DFT results

r2SCAN gives C<sub>4</sub>HfTi<sub>3</sub> in #221 a root-mean-square displacement of Hf along one axis at 298 K of 0.042 Å, a root-mean-square displacement of Ti along one axis at 298 K of 0.052 Å and a root-mean-square displacement of C along one axis at 298 K of 0.058 Å.